Computed values

1. monoclinic C6H10CdCl4N2 [P21/c]: r2SCAN+rVV10 rms displacement of Cl along the a axis at 298 K 0.158 angstrom, rms displacement of Cl along the b axis at 298 K 0.171 angstrom, rms vibrational amplitude of chlorine in the c direction at 298 K 0.168 angstrom
2. LiAuF4 [C2/c]: DFT (r2SCAN) rms displacement of F along the a axis at 298 K 0.132 angstrom, rms displacement of F along the b axis at 298 K 0.147 angstrom, rms vibrational amplitude of fluorine in the c direction at 298 K 0.136 angstrom
3. tetragonal MgCd3Te4 [I-42m]: r2SCAN+rVV10 rms vibrational amplitude of magnesium in the c direction at 298 K 0.144 angstrom, square root of the mean-square displacement (MSD) of Mg along an axis normal to c at 298 K 0.145 angstrom, rms vibrational amplitude of cadmium in the c direction at 298 K 0.153 angstrom, square root of the mean-square displacement (MSD) of Cd along an axis normal to c at 298 K 0.154 angstrom, rms vibrational amplitude of tellurium in the c direction at 298 K 0.131 angstrom, square root of the mean-square displacement (MSD) of Te along an axis normal to c at 298 K 0.133 angstrom
4. tetragonal NaCuO [I4/mmm]: DFT (r2SCAN) rms vibrational amplitude of sodium in the c direction at 298 K 0.106 angstrom, square root of the mean-square displacement (MSD) of Na along an axis normal to c at 298 K 0.116 angstrom, rms vibrational amplitude of copper in the c direction at 298 K 0.118 angstrom, square root of the mean-square displacement (MSD) of Cu along an axis normal to c at 298 K 0.099 angstrom, rms vibrational amplitude of oxygen in the c direction at 298 K 0.114 angstrom, square root of the mean-square displacement (MSD) of O along an axis normal to c at 298 K 0.094 angstrom
5. monoclinic CuInSeS [Cc]: DFT (r2SCAN) rms displacement of Se along the a axis at 298 K 0.103 angstrom, rms displacement of Se along the b axis at 298 K 0.100 angstrom, rms vibrational amplitude of selenium in the c direction at 298 K 0.102 angstrom, rms displacement of S along the a axis at 298 K 0.104 angstrom, rms displacement of S along the b axis at 298 K 0.101 angstrom, rms vibrational amplitude of sulfur in the c direction at 298 K 0.104 angstrom
6. monoclinic Sc3Te2S2 [C2/m]: DFT (r2SCAN) rms displacement of S along the a axis at 298 K 0.082 angstrom, rms displacement of S along the b axis at 298 K 0.083 angstrom, rms vibrational amplitude of sulfur in the c direction at 298 K 0.092 angstrom
7. MgCdSe2 [P-4m2]: r2SCAN+rVV10 rms vibrational amplitude of magnesium in the c direction at 298 K 0.134 angstrom, square root of the mean-square displacement (MSD) of Mg along an axis normal to c at 298 K 0.132 angstrom, rms vibrational amplitude of cadmium in the c direction at 298 K 0.144 angstrom, square root of the mean-square displacement (MSD) of Cd along an axis normal to c at 298 K 0.141 angstrom, rms vibrational amplitude of selenium in the c direction at 298 K 0.126 angstrom, square root of the mean-square displacement (MSD) of Se along an axis normal to c at 298 K 0.124 angstrom
8. hexagonal BaCeN2 [P63/mmc]: DFT (r2SCAN) rms vibrational amplitude of barium in the c direction at 298 K 0.091 angstrom, square root of the mean-square displacement (MSD) of Ba along an axis normal to c at 298 K 0.086 angstrom, rms vibrational amplitude of cerium in the c direction at 298 K 0.074 angstrom, square root of the mean-square displacement (MSD) of Ce along an axis normal to c at 298 K 0.069 angstrom, rms vibrational amplitude of nitrogen in the c direction at 298 K 0.096 angstrom, square root of the mean-square displacement (MSD) of N along an axis normal to c at 298 K 0.110 angstrom